Compound & Space group & System & Theory & Theoretical energy band gap [eV] & measured \\
\hline
CdTe & P6422 & - & GW (G0W0@r2SCAN) & 1.04 & CdTe (F-43m): band gap 1.45 eV (298 K) \\
CsLaCdTe$_{3}$ & Cmcm, No. 63 & - & r2SCAN+SOC & 1.94 & - \\
TeS & P1, No. 1 & - & BLYP & 0.68 & - \\
Sc$_{4}$CoPd$_{3}$ & P4/mmm, No. 123 & - & r²SCAN & 0.00 & - \\
MnPdPtO$_{6}$ & P-31c, No. 163 & - & HSE & 1.11 & - \\
vacancy-ordered double perovskite rubidium hexachloroplatinate & Fm-3m & biaxially strained by -0.5% in the (001) plane & GW (G0W0@HSE06) & 4.76 & - \\
CoSnNbO$_{6}$ & P321, No. 150 & - & r2SCAN+U+rVV10 & 2.34 & - \\
Rb3Mn2Cl2F5 & I4/mmm & - & HSE & 5.60 & - \\
aragonite-type EuCO$_{3}$ & - & - & HSE & 2.57 & - \\
HfTi$_{2}$Pt$_{4}$P$_{4}$ & I-42m, No. 121 & - & PBE0-1/3+SOC & 2.46 & - \\
AgTa$_{4}$Te$_{8}$ & R-3m, No. 166 & - & r2SCAN+rVV10 & 0.00 & - \\
MgBeCd$_{2}$Te$_{4}$(010) surface & Cm, No. 8 & slab thickness = 6.6 Å & r²SCAN & 2.13 & - \\
NaCeScCl6 & C2/c & - & r2SCAN+U & 0.46 & - \\
CsKTl$_{2}$Pb$_{2}$ & P4mm, No. 99 & - & r²SCAN & 0.00 & - \\
Ca16La7BeSb8O48 & P1 & - & r²SCAN & 0.00 & - \\
C14H14Cl2Zr & C2/c & - & HSE & 3.28 & - \\
RaTa$_{2}$O$_{6}$ & Pbam, No. 55 & - & HSE & 4.31 & - \\
MnNiGa$_{2}$ & P4/mmm, No. 123 & keeping the MnPdGa$_{2}$ lattice & MS-B86bl & 0.00 & - \\
RbKCa$_{2}$Sb$_{2}$ & P4mm, No. 99 & - & HSE & 2.11 & - \\
Fe$_{7}$Ti$_{3}$O$_{15}$ & Cc, No. 9 & - & r2SCAN+U & 0.87 & - \\
KHSeO$_{3}$(001) surface & P-1, No. 2 & slab thickness = 11.7 Å & HISS & 6.29 & - \\
monoclinic Na2CaHfTe4 & P2/m, #10 & at p = 8 GPa & TASK & 0.61 & - \\
SrMn$_{2}$Cl$_{6}$ & P-31m, No. 162 & - & HSE & 5.25 & - \\
Ca$_{2}$InAlO$_{5}$ & Cmc2$_{1}$, No. 36 & - & r²SCAN & 3.74 & - \\